Formula & Symmetry & Method & Result \\
\hline
cubic TiZrBa2O6 & Fm-3m, #225 & LDA & cell volume (40 atoms) 527.3 Å³ \\
tetragonal AlMoNb4 & P4/mmm, #123 & PET-MAD-S 1.6 (machine-learned potential) & conventional cell volume (6 atoms) 104.2 Å³; volume per atom 17.37 Å³ \\